When In₂Sc₅Sb in I4/mcm is calculated with DFT (r2SCAN), the energy above hull is 66 meV/atom, the cohesive energy is 4.02 eV/atom, the states at Fermi level is 0.73 per eV per atom, the unenhanced Sommerfeld coefficient is 13.68 mJ/(mol K²), the density is 5.11 g/cm³ and the formation energy with spin-orbit coupling is -0.592 eV/atom.